DFT results

r2SCAN predicts that Am2 O7 Ru2 in Fd-3m, cubic has a convex hull distance ΔE_hull of 2 meV atom⁻¹, a cohesive energy of 5.54 eV per atom, a D(EF) of 0.19 per eV per atom, a γ_bare of 4.8 mJ/(mol K²), a crystallographic density Dx of 9.74 g/cm3 and an E_form (SOC) of -2.206 eV per atom.
r2SCAN+rVV10 predicts that At1 C2 Sr2 in C2/c, monoclinic has a convex hull distance ΔE_hull of 0.0 meV atom⁻¹, a D(EF) of 0.52 per eV per atom, a γ_bare of 6.10 mJ/(mol K²), a crystallographic density Dx of 5.14 g/cm3 and an E_form (SOC) of -0.592 eV per atom.
r2SCAN gives Au2 Hf1 In1 in P4/mmm, tetragonal a convex hull distance ΔE_hull of 120 meV atom⁻¹, a cohesive energy of 4.29 eV per atom, a D(EF) of 0.42 per eV per atom, a γ_bare of 3.96 mJ/(mol K²), a crystallographic density Dx of 14.55 g/cm3 and an E_form (SOC) of -0.398 eV per atom.
r2SCAN gives Pd9 Ta2 V1 in P4/mmm, tetragonal a convex hull distance ΔE_hull of 41 meV atom⁻¹, a cohesive energy of 5.17 eV per atom, a D(EF) of 0.22 per eV per atom, a γ_bare of 6.2 mJ/(mol K²), a crystallographic density Dx of 12.5 g/cm3 and an E_form (SOC) of -0.379 eV per atom.
r2SCAN gives Ca2Ni3RhGa4 in P-4m2 a convex hull distance ΔE_hull of 30 meV atom⁻¹, a cohesive energy of 4.03 eV per atom, a D(EF) of 0.44 per eV per atom, a γ_bare of 10.4 mJ/(mol K²) and a crystallographic density Dx of 6.33 g/cm3.
r2SCAN predicts that Al2 Fe1 Ir1 in P4/mmm, tetragonal has a convex hull distance ΔE_hull of 61 meV atom⁻¹, a cohesive energy of 5.36 eV per atom, a D(EF) of 0.15 per eV per atom, a γ_bare of 1.44 mJ/(mol K²), a crystallographic density Dx of 9.58 g/cm3 and an E_form (SOC) of -0.605 eV per atom.
r2SCAN gives Ba1 In3 Sn2 in C2/m, monoclinic a convex hull distance ΔE_hull of 32 meV atom⁻¹, a cohesive energy of 3.00 eV per atom, a D(EF) of 0.33 per eV per atom, a γ_bare of 4.68 mJ/(mol K²), a crystallographic density Dx of 6.39 g/cm3 and an E_form (SOC) of -0.378 eV per atom.
r2SCAN predicts that Ir1 Rh1 W1 in P2_1/m, monoclinic has a convex hull distance ΔE_hull of 41 meV atom⁻¹, a cohesive energy of 7.12 eV per atom, a D(EF) of 0.60 per eV per atom, a γ_bare of 4.23 mJ/(mol K²), a crystallographic density Dx of 18.34 g/cm3 and an E_form (SOC) of -0.272 eV per atom.
r2SCAN gives TaNb6Pd in Pm-3 a convex hull distance ΔE_hull of 48 meV atom⁻¹, a cohesive energy of 6.39 eV per atom, a D(EF) of 1.50 per eV per atom, a γ_bare of 28.32 mJ/(mol K²), a crystallographic density Dx of 9.81 g/cm3 and an E_form (SOC) of -0.066 eV per atom.
r2SCAN gives Cu1 Mg1 Mn1 Rh1 in I-4m2, tetragonal a convex hull distance ΔE_hull of 39 meV atom⁻¹, a cohesive energy of 3.87 eV per atom, a D(EF) of 0.26 per eV per atom, a γ_bare of 2.40 mJ/(mol K²) and a crystallographic density Dx of 7.24 g/cm3.
r2SCAN predicts that Cu4 Ni7 Zn1 in P-1, triclinic has a convex hull distance ΔE_hull of 51 meV atom⁻¹, a cohesive energy of 4.13 eV per atom, a D(EF) of 0.93 per eV per atom, a γ_bare of 26.4 mJ/(mol K²) and a crystallographic density Dx of 9.24 g/cm3.
r2SCAN gives O1 Sc2 Sn2 Y2 in I4/mmm, tetragonal a convex hull distance ΔE_hull of 8 meV atom⁻¹, a cohesive energy of 5.21 eV per atom, a D(EF) of 0.51 per eV per atom, a γ_bare of 8.33 mJ/(mol K²), a crystallographic density Dx of 5.58 g/cm3 and an E_form (SOC) of -1.551 eV per atom.
r2SCAN gives KCm2F8 in C2/m a convex hull distance ΔE_hull of 0.0 meV atom⁻¹, a cohesive energy of 5.15 eV per atom, a D(EF) of 0.63 per eV per atom, a γ_bare of 1.80 ×10⁻⁴ k_B/K per atom, a crystallographic density Dx of 6.94 g/cm3 and a M_tot of 13 μB per formula unit.
r2SCAN predicts that As3 La2 P1 Pd4 in P-4m2, tetragonal has a convex hull distance ΔE_hull of 14 meV atom⁻¹, a cohesive energy of 4.65 eV per atom, a D(EF) of 0.30 per eV per atom, a γ_bare of 7.0 mJ/(mol K²) and a crystallographic density Dx of 8.25 g/cm3.
r2SCAN gives Ba1 Co4 Sn6 in I-42m, tetragonal a convex hull distance ΔE_hull of 142 meV atom⁻¹, a cohesive energy of 3.73 eV per atom, a D(EF) of 0.29 per eV per atom, a γ_bare of 7.6 mJ/(mol K²), a crystallographic density Dx of 8.22 g/cm3 and an E_form (SOC) of -0.048 eV per atom.
r2SCAN predicts that Ag1 In2 La3 in P4/mmm, tetragonal has a convex hull distance ΔE_hull of 19 meV atom⁻¹, a cohesive energy of 3.76 eV per atom, a D(EF) of 0.69 per eV per atom, a γ_bare of 9.72 mJ/(mol K²) and a crystallographic density Dx of 6.99 g/cm3.
r2SCAN gives Al2 Mn1 Sc6 in P-62m, hexagonal a convex hull distance ΔE_hull of 57 meV atom⁻¹, a cohesive energy of 4.07 eV per atom, a D(EF) of 0.94 per eV per atom, a γ_bare of 19.89 mJ/(mol K²) and a crystallographic density Dx of 3.22 g/cm3.
r2SCAN predicts that Ag1 Ga1 Zn14 in Amm2, orthorhombic has a convex hull distance ΔE_hull of 33 meV atom⁻¹, a cohesive energy of 1.62 eV per atom, a D(EF) of 0.21 per eV per atom, a γ_bare of 8.0 mJ/(mol K²) and a crystallographic density Dx of 7.59 g/cm3.
r2SCAN gives Pd2 Sn1 Y2 in Immm, orthorhombic a convex hull distance ΔE_hull of 19 meV atom⁻¹, a cohesive energy of 4.88 eV per atom, a D(EF) of 0.35 per eV per atom, a γ_bare of 4.10 mJ/(mol K²), a crystallographic density Dx of 7.69 g/cm3 and an E_form (SOC) of -0.942 eV per atom.
r2SCAN gives Fe2 Hf3 Ir1 in P4/mmm, tetragonal a convex hull distance ΔE_hull of 85 meV atom⁻¹, a cohesive energy of 6.37 eV per atom, a D(EF) of 0.40 per eV per atom, a γ_bare of 5.70 mJ/(mol K²), a crystallographic density Dx of 14.33 g/cm3 and an E_form (SOC) of -0.457 eV per atom.
r2SCAN+rVV10 predicts that Ba6 Cl1 I3 Sb2 in C2/m, monoclinic has a convex hull distance ΔE_hull of 40 meV atom⁻¹, a cohesive energy of 3.79 eV per atom, a D(EF) of 0.39 per eV per atom, a γ_bare of 11.2 mJ/(mol K²), a crystallographic density Dx of 4.93 g/cm3 and an E_form (SOC) of -1.730 eV per atom.
r2SCAN predicts that Cu3 Ti2 in P4/nmm, tetragonal has a convex hull distance ΔE_hull of 2 meV atom⁻¹, a cohesive energy of 4.35 eV per atom, a D(EF) of 0.30 per eV per atom, a γ_bare of 3.55 mJ/(mol K²) and a crystallographic density Dx of 7.02 g/cm3.
r2SCAN predicts that Ce1 Pt5 in P6/mmm, hexagonal has a convex hull distance ΔE_hull of 0.0 meV atom⁻¹, a cohesive energy of 6.19 eV per atom, a D(EF) of 0.97 per eV per atom, a γ_bare of 13.74 mJ/(mol K²), a crystallographic density Dx of 16.74 g/cm3 and an E_form (SOC) of -0.769 eV per atom. As measured, it has a Sommerfeld coefficient of 49.98 mJ/(mol K²) (approximate, low-temperature value, magnetically ordered state, specific heat).
r2SCAN predicts that Al4 Ca1 Ru1 in Pmma, orthorhombic has a convex hull distance ΔE_hull of 88 meV atom⁻¹, a cohesive energy of 4.27 eV per atom, a D(EF) of 0.47 per eV per atom, a γ_bare of 6.60 mJ/(mol K²) and a crystallographic density Dx of 3.70 g/cm3.
r2SCAN gives Cu6 K1 P2 in P4/mmm, tetragonal a convex hull distance ΔE_hull of 21 meV atom⁻¹, a cohesive energy of 3.63 eV per atom, a D(EF) of 0.33 per eV per atom, a γ_bare of 7.11 mJ/(mol K²) and a crystallographic density Dx of 5.46 g/cm3.
r2SCAN predicts that Ni4 Si4 Ti3 in Immm, orthorhombic has a convex hull distance ΔE_hull of 3 meV atom⁻¹, a cohesive energy of 5.46 eV per atom, a D(EF) of 0.17 per eV per atom, a γ_bare of 4.3 mJ/(mol K²) and a crystallographic density Dx of 5.79 g/cm3.
r2SCAN gives Co1 Ni3 in P4/mmm, tetragonal a convex hull distance ΔE_hull of 11 meV atom⁻¹, a cohesive energy of 4.67 eV per atom, a D(EF) of 1.14 per eV per atom, a γ_bare of 10.80 mJ/(mol K²) and a crystallographic density Dx of 9.25 g/cm3.
r2SCAN gives Al1 La6 Mg22 in Fm-3m, cubic a convex hull distance ΔE_hull of 49 meV atom⁻¹, a cohesive energy of 2.34 eV per atom, a D(EF) of 0.84 per eV per atom, a γ_bare of 57.7 mJ/(mol K²) and a crystallographic density Dx of 3.03 g/cm3.
r2SCAN predicts that Fe3 Ru1 Zr2 in P6_3/mmc, hexagonal has a convex hull distance ΔE_hull of 80 meV atom⁻¹, a cohesive energy of 5.54 eV per atom, a D(EF) of 0.58 per eV per atom, a γ_bare of 8.16 mJ/(mol K²) and a crystallographic density Dx of 8.12 g/cm3.
r2SCAN predicts that Ca2 Ge3 Hf1 Pt4 in P-4m2, tetragonal has a convex hull distance ΔE_hull of 80 meV atom⁻¹, a cohesive energy of 5.41 eV per atom, a D(EF) of 0.54 per eV per atom, a γ_bare of 12.8 mJ/(mol K²), a crystallographic density Dx of 10.9 g/cm3 and an E_form (SOC) of -0.901 eV per atom.
r2SCAN+rVV10 predicts that Br6 Cs1 Tc1 in C2/m, monoclinic has a convex hull distance ΔE_hull of 97 meV atom⁻¹, a cohesive energy of 2.89 eV per atom, a D(EF) of 0.54 per eV per atom, a γ_bare of 10.16 mJ/(mol K²) and a crystallographic density Dx of 4.32 g/cm3.
r2SCAN+U predicts that Mn3Sb(PO4)4 in Cm has a convex hull distance ΔE_hull of 69 meV atom⁻¹, a D(EF) of 0.12 per eV per atom, a γ_bare of 7.0 mJ/(mol K²) and a crystallographic density Dx of 3.79 g/cm3.